formula	symmetry	experimental value	theory	remark	result
Tl2Ag2HfSe4	P42/nnm	-	r2SCAN+rVV10	-	density 7.42 g/cm³; energy above competing phases 53 meV/atom; cohesive energy 3.85 eV/atom
proustite (Ag3AsS3)	-	density 5.6 g/cm³ (proustite, 293 K)	r2SCAN+rVV10	-	density 5.62 g/cm³; energy above competing phases -3 meV/atom; cohesive energy 3.27 eV/atom
zinc-blende InSb	F-43m, cubic	density 5.74 g/cm³ (cubic, at the melting point)	DFT-PBEsol	doubtful	density 5.733 g/cm³
ordered Hf0.5Ti0.5O2	I-4m2, tetragonal	Hf0.5Ti0.5O2 (Pbcn): density 7.21 g/cm³	DFT-r2SCAN	-	density 6.32 g/cm³; energy above competing phases 46 meV/atom; cohesive energy 7.25 eV/atom
Li2MnVO4	Pc, monoclinic	-	r2SCAN+U	-	density 3.37 g/cm³; energy above competing phases 69 meV/atom
AlPO4·2H2O	P2_1/c, monoclinic	density 2.54 g/cm³ (metavariscite)	r2SCAN+rVV10	-	density 2.56 g/cm³; energy above competing phases -13 meV/atom; cohesive energy 4.82 eV/atom
Na2CoS2	P-4m2, tetragonal	-	DFT-r2SCAN	-	density 2.97 g/cm³; energy above competing phases 86 meV/atom; cohesive energy 3.46 eV/atom
KNaMnI4	I-4	-	DFT-r2SCAN	-	density 2.91 g/cm³; energy above competing phases 64 meV/atom; cohesive energy 2.66 eV/atom